| formula | space group | system | theory | remark | result | experimental value |
|---|---|---|---|---|---|---|
| film of trigonal SrMg2N2(0001) on trigonal SrZn2P2(0001) | - | - | r2SCAN+rVV10 with HSE06 band edges | - | valence offset (film less substrate) -0.46 eV; conduction offset (film less substrate) 1.04 eV | - |
| Pt6CuSn | Fm-3m | - | DFT-r2SCAN | - | mean Bader basin volume (Pt) 16.7 Å³; mean Bader basin volume (Cu) 10.5 Å³; mean Bader basin volume (Sn) 12.7 Å³ | - |
| HfTi2N2 | Immm | at 2.5 GPa | DFT-HSE06 | - | density of states within about 0.2 eV of the Fermi level 0.276 states/eV per atom | - |
| Zr2Nb4Al3C3 | C2/c | - | DFT-r2SCAN | metallic, and in good metals electrons carry most of the heat | bulk over shear modulus 1.54; longitudinal sound speed 7.14 km/s; transverse sound speed 4.21 km/s; mean sound speed 4.67 km/s; Debye temperature 560 K; minimum lattice thermal conductivity 1.4 W/(m K) | - |
| Be3Zn3Se4Te2 | P3m1 | - | SevenNet-0 (machine-learned potential) | - | lowest optical phonon at the zone centre (negative if imaginary) 29.90 cm⁻¹ | - |
| LaBiO4 | C2/c | at 600 K | DFT-r2SCAN | - | cubic forces at classical thermal displacements percent of harmonic 23; four phonon percent of heat carrying phonons scattering 9; tunnelling percent of conductivity 19 | - |
| WO2Cl2 | Pmc2_1 | - | r2SCAN+D4 | - | exfoliation energy 9.4 meV/Å²; depth of a free layer's highest filled level below the vacuum's 8.397 eV; net moment of a free layer 0 μB per nm²; theoretical excess of a free layer's least direct gap over its band gap 0.07 eV; theoretical excess of a free layer's band gap over the crystal's 0.05 eV | - |
| Sc2HfB6 | P6/mmm | - | DFT-r2SCAN | - | quadrupole coupling size (Hf) 730 MHz; highest NQR line (Hf) 157 MHz; field gradient Vzz (B) 0.38 ×10²¹ V/m²; field gradient's asymmetry (B) 0.01; quadrupole coupling size (B) 0.373 MHz; highest NQR line (B) 0.187 MHz | - |
| YBi2O4Cl | P4/mmm | - | DFT-r2SCAN | - | rms displacement along one axis at 0 K (Y) 0.036 Å; rms displacement along one axis at 0 K (Bi) 0.030 Å; rms displacement along one axis at 0 K (O) 0.056 Å; rms displacement along one axis at 0 K (Cl) 0.065 Å | - |
| CsLi2As | Pmmn | - | r2SCAN+rVV10 | - | mean electron effective mass 0.29 electron masses | - |
| Li5MgN4 | P4/m | - | DFT-r2SCAN | - | net magnetic moment 0.00 μB per atom | - |
| KLiPa2S6 | R3 | - | r2SCAN+rVV10 | - | electron density of states mass 26 m_e; effective density of conduction states at 300 K 3.3e+21 per cm³; distance to the next conduction band 0.00 eV; hole mass 3.0 m_e; hole density of states mass 7.1 m_e; effective density of valence states at 300 K 4.8e+20 per cm³ | - |
| C16H11NOS | Cc | - | r2SCAN+rVV10 | - | electrons per atom (filled shells, C 2p) 2.8; band centre from the valence band top (filled shells, C 2p) -4.93 eV; electrons per atom (filled shells, H 1s) 0.7; band centre from the valence band top (filled shells, H 1s) -5.87 eV; electrons per atom (filled shells, O 2p) 4.6; band centre from the valence band top (filled shells, O 2p) -3.77 eV | - |
| C10H8N4S | P3_221 | - | DFT-HSE06 | - | theoretical least direct gap 4.86 eV; theoretical band gap with spin-orbit coupling 4.85 eV | - |
| InGaZnO4 | P2/m | F_{i}-Si_{Ga} complex, alloy in an ordered configuration | DFT-HSE06 | Si_Ga–F_i(0) can rearrange into a lower defect; Si_Ga–F_i can rearrange into a lower defect | transition level above valence band (+1/0) 0.56 eV; transition level below conduction band (+1/0) 2.43 eV | - |
| InAlAsSb | P2_1/m | - | AM05 | doubtful: it includes the strain energy of another functional's geometry | formation energy -0.04 eV per atom | - |
| Tl2Cr2O7 | P-1 | - | DFT-r2SCAN | - | theoretical least direct gap 2.34 eV; theoretical band gap with spin-orbit coupling 2.26 eV | - |
| Cu2ZnGeSe2S2 | Fmm2 | - | r2SCAN+SOC | The undoped crystal's own electrons and holes change the coefficient by 10 μV/K or more up to 10¹⁸ per cm³ at 600 K and up to 10¹⁹ at 900 K, and the second set's often at heavier doping and lower temperature too. Those values, of which some even have their sign reversed, hang on the gap, and on giving electrons and holes the same relaxation time. r2SCAN usually makes a gap too narrow. HSE06 gives these bands a gap of 1.13 eV | undoped Seebeck coefficient with scattering by density of states (300 K) -653 μV/K; undoped Seebeck coefficient with scattering by density of states (600 K) -318 μV/K; undoped Seebeck coefficient with scattering by density of states (900 K) -209 μV/K | - |
| Ni7PtSi8 | P-1 | point defect O_{i} | DFT-r2SCAN | - | binding energy of one added O atom 0.45 eV; volume that one added O atom takes up 8.3 Å³; change of the cell's net moment with one O atom added 0.00 μB | - |
| Pb3Be3S2Se4 | Cm | [010] axis strained uniaxially by -1.5% | DFT-HSE06 | - | theoretical smallest direct gap 2.107 eV; median energy of the optical transitions 5.214 eV | - |
| Zr4C2SbSe | P-6m2 | - | DFT-r2SCAN | - | resistivity times mean free path along worst axis 61.2 ×10⁻¹⁶ Ω m² | - |
| corundum-type Tl2O3 | - | - | DFT-r2SCAN | - | density 10.54 g/cm³; energy above competing phases 23 meV/atom; cohesive energy 3.30 eV/atom; states at Fermi level 0.04 per eV per atom | Tl2O3 (Ia-3): cohesive energy = 3.12 eV per atom (heats of formation); Tl2O3 (avicennite, Ia-3): density = 10.353 g/cm³ (X-ray density from cell volume, diffraction) |
| Zr5Cu2In | I4/mmm | - | rSCAN | - | density of states within about 0.2 eV of the Fermi level 0.816 states/eV per atom | - |
| BaTi2ZrO6 | P4/mmm | - | PBEsol+DMFT | - | largest lasting moment of a d shell in the paramagnet 0.127 μB; largest instantaneous moment of a d shell 1.208 μB; mass enhancement of the quasiparticles 1.110 | - |